Calculated properties

DFT-r2SCAN run on scandium titanium tin carbide (ScTi2SnC) (P4/mmm, no. 123), Mössbauer hyperfine parameters of 119Sn finished: isomeric shift of Sn referred to CaSnO3 or SnO2 = 1.59 mm/s, quadrupolar splitting for Sn = -0.35 mm/s, EFG tensor eigenvalue Vzz for Sn = 4.21 ×10²¹ V/m²
DFT-HSE06 run on lithium chromium vanadium oxide (Li2CrVO4) (P2/m, no. 10) finished: size of the largest magnetic moment inside any chromium atomic sphere = 2.44 μ_B, size of the largest magnetic moment inside any vanadium atomic sphere = 1.51 μ_B
DFT-r2SCAN run on Hf5IrGa2 (Fmmm), neutral Hf vacancy (6-fold site), 32-atom cell finished: mean outward displacement of first-shell atoms from the defect site = -0.013 Å, greatest distance moved by any host atom = 0.483 Å
DFT-r2SCAN run on Ca2Rh3O8 (C2/m), (110) surface, ending in O over O and Ca finished: directionally averaged tensile surface stress = 0.9 N/m
r2SCAN+U run on K2Co3(SO4)3(OH)2·2H2O (Cmc21) finished: modulus of rigidity (G) = 24.9 GPa, tensile modulus = 63.4 GPa, Poisson's ratio = 0.28, mass per unit volume = 3.09 g/cm3, inverse volume compressibility = 46.8 GPa, universal anisotropy factor AU = 0.14
DFT-PBEsol run on calcium gallium oxide (Ca3GaO) (Pm-3m, no. 221), Pb_Ga, 1 in 7 finished: substitutional energy = -0.98 eV
DFT-PBEsol run on MgB2SiO6 (R-3, no. 148) finished: low-frequency dielectric constant = 8.2
DFT-r2SCAN run on yttrium gallium germanide (Y4Ga2Ge5) (P2/m, no. 10) finished: spectral reflectance R(λ) at 450 nm = 51 %, spectral reflectance R(λ) at 550 nm = 55 %, spectral reflectance R(λ) at 633 nm = 59 %, spectral reflectance R(λ) at 650 nm = 59 %